DFT results

## Sr2Zn2Sb2O (P63/mmc)
PBEsol results
remark: doubtful
total (electronic + ionic) dielectric constant: 20

## Cu(111)/HfO2(110) (polar orthorhombic hafnia type) interface
r2SCAN+rVV10 results
remark: this method failed a lab check: a work of adhesion's change between two substrates
work of interfacial separation per unit area: 1.30 J/m^2
work of adhesion (capped at twice the metal surface energy): 1.30 J/m^2
Young contact angle θ_Y: 107 °

## CrVO4 (P2/c)
r2SCAN+U results
spacing between the uppermost valence band and the next one of like spin: 0.12 eV

## Ni3PdGa3Al (R3)
r2SCAN results
ω_p: 3.42 eV
√⟨v_F²⟩: 4.44 ×10⁵ m/s
ρ_0λ product: 19.3 ×10⁻¹⁶ Ω m²
smallest intraband plasma frequency: 3.17 eV
largest principal value of ω_p: 3.53 eV
product of bulk resistivity and mean free path (ρ_0λ) along the optimal axis: 18.2 ×10⁻¹⁶ Ω m²

## PdInSn4 (P4/mmm)
HSE06 results
V/N: 26 Å^3/atom

## CaMg6Al (Amm2)
r2SCAN results
remark: elastically unstable
elastic stiffness constant C44: -9.1 GPa
elastic stiffness constant C55: 18.8 GPa
elastic stiffness constant C66: 14.3 GPa

## BaRu2P2 (I4/mmm)
r2SCAN results
mean density of states in a window of roughly ±0.2 eV centred on E_F: 0.321 states/eV per atom

## ZrNbS3Te (P3m1)
HSE06 results
remark: doubtful: it includes the strain energy of another functional's geometry
ΔE_f: -1.2 eV per atom

## C12H20Cl2N2OPt (P-1)
r2SCAN+rVV10 results
electron effective mass: 5.20 m_0

## ordered WSe0.5S1.5 (Pm), temperature: 600 K
r2SCAN+rVV10 results
median free path ℓ of the phonons that carry heat: 100 nm
median group speed of heat-conducting phonon modes: 3.0 km/s
median relaxation time τ of the heat carriers: 26 ps

## BaSrLa2F10 (C2)
HSE06 results
ΔE_f: -4.2 eV per atom

## chalcopyrite CuBS2, Cr-for-Cu substitution
r2SCAN with HSE06 band edges results
photoluminescence linewidth at 300 K for recombination of a conduction-band electron with the defect in charge state +1: 0.21 eV